Formula; Symmetry; System; Method; Result
BaCu2Si; Pmmn; -; r2SCAN meta-GGA; "unscreened plasma energy of free electrons 3.29 eV; least unscreened plasma energy over polarisations 1.87 eV; lowest plasmon 11.01 eV; plasmonic quality −ε1/ε2 at 633 nm 0.09; sunlight absorbed by an opaque piece 48 %; daylight through a 10 nm film 36 %"
RbBS2; R-3c, no. 167; -; r2SCAN meta-GGA; magnetic moment 0.00 μB per atom
Fe2NiB; I-4; -; r2SCAN meta-GGA; "shear modulus 95.4 GPa; Young's modulus 250 GPa; Poisson ratio 0.31; density 7.79 g/cm³; hydrostatic bulk modulus 216 GPa; universal anisotropy index 0.50"
Ca2GeS3; Immm, no. 71; -; r²SCAN + SOC; "undoped conductivity over relaxation time (a, 900 K) 5.7e-05 ×10¹⁸ per Ω m s; undoped conductivity over relaxation time (b, 900 K) 0.0018 ×10¹⁸ per Ω m s; undoped conductivity over relaxation time (c, 900 K) 1.5e-05 ×10¹⁸ per Ω m s"
Ti3SiCN; P-3m1; -; r2SCAN meta-GGA; "plasma frequency 3.23 eV; rms Fermi velocity 4.30 ×10⁵ m/s; resistivity times mean free path 22.7 ×10⁻¹⁶ Ω m²; lowest plasma frequency 2.58 eV; highest plasma frequency 3.51 eV; resistivity times mean free path along best axis 18.5 ×10⁻¹⁶ Ω m²"
Y4Ga2O9 (yttrium gallium oxide); P2_1/c, no. 14; Y_Ga, site 4e at 0.09 0.67 0.39; HSE06 hybrid DFT; "transition level above valence band (0/-2) 4.57 eV; transition level below conduction band (0/-2) 0.77 eV"
monoclinic ZrO2; P21/c; Mg on Zr's site next to interstitial H; HSE06 hybrid DFT; "transition level above valence band (-1/-3) 4.56 eV; transition level below conduction band (-1/-3) 0.65 eV"
HfPdCu intermetallic; P4/mmm, no. 123; (110) facet, 9.5 Å film; r2SCAN meta-GGA; density of states within about 0.2 eV of the Fermi level 0.501 states/eV per atom
Ag7Au3Sn intermetallic; P3m1, no. 156; -; r2SCAN meta-GGA; states at Fermi level with spin-orbit coupling 0.26 per eV per atom
Sr3Al2O6; I4/mmm; -; r2SCAN meta-GGA; "rms displacement along one axis at 298 K (Sr) 0.069 Å; rms displacement along one axis at 298 K (Al) 0.062 Å; rms displacement along one axis at 298 K (O) 0.077 Å"
CdHgZn2Se4; P3m1; at 6 GPa; DFT (PBEsol); volume 23.2 Å³ per atom
cubic YPd3(100)/cotunnite-type BaH2(100) interface; -; -; r²SCAN+rVV10; "shortest distance across 1.73 Å; interface dipole 2.10 eV"
LiTl3Pu2S6 (lithium thallium plutonium sulfide); C2/m, no. 12; -; r²SCAN+rVV10; "electrons per atom (filled shells, Tl 6s) 1.8; band centre from the valence band top (filled shells, Tl 6s) -4.06 eV; electrons per atom (filled shells, Tl 6p) 0.9; electrons per atom (filled shells, Pu 6d) 2.4; electrons per atom (filled shells, Pu 5f) 5.0; band centre from the valence band top (filled shells, Pu 5f) -1.37 eV"
NaCaMnCl5 (sodium calcium manganese chloride); C2/c, no. 15; -; r²SCAN+U+rVV10; largest spin moment within a sphere 4.33 μB
(010) Fe3Mn2GeSi2 surface; Cmcm, no. 63; -; r2SCAN meta-GGA; surface energy 1.78 J/m²
La4N2Cl; P-3m1, no. 164; no spin; r²SCAN+rVV10; formation energy -1.54 eV per atom